Calculated properties

1. Al8LaSr3 (space group R3m, No. 160): r2SCAN shear modulus 43 GPa, Young's modulus 103 GPa
2. Pd8Sb (space group I4/mmm, No. 139): r2SCAN shear modulus 35.4 GPa, Young's modulus 99.6 GPa, Poisson ratio 0.41, density 11.6 g/cm³, hydrostatic bulk modulus 176 GPa, universal anisotropy index 4.6
3. CInMn2 (space group P63/mmc, No. 194): r2SCAN shear modulus 90.6 GPa, Young's modulus 222 GPa, Poisson ratio 0.23, density 7.63 g/cm³, hydrostatic bulk modulus 136 GPa, universal anisotropy index 0.05
4. CrMgPd14 (space group P4/mmm, No. 123): r2SCAN shear modulus 50.9 GPa, Young's modulus 139 GPa, Poisson ratio 0.36, density 10.9 g/cm³, hydrostatic bulk modulus 169 GPa, universal anisotropy index 1.3
5. C30H28B2N2O4 (space group P-1, No. 2): r2SCAN+rVV10 shear modulus 5.1 GPa, Young's modulus 13.6 GPa, Poisson ratio 0.33, density 1.43 g/cm³, hydrostatic bulk modulus 12.0 GPa, universal anisotropy index 3.1
6. HfO12W4 (space group I4/mmm, No. 139): r2SCAN+U shear modulus 107 GPa, Young's modulus 267 GPa
7. AgRh2Y5 (space group I4/mcm, No. 140): r2SCAN shear modulus 17.1 GPa, Young's modulus 47.1 GPa, Poisson ratio 0.38, density 6.33 g/cm³, hydrostatic bulk modulus 64.3 GPa
8. C28H28N4O2S2 (space group P-1): r2SCAN+rVV10 shear modulus 4.2 GPa, Young's modulus 11.4 GPa, Poisson ratio 0.35, density 1.40 g/cm³, hydrostatic bulk modulus 11.1 GPa, universal anisotropy index 5.7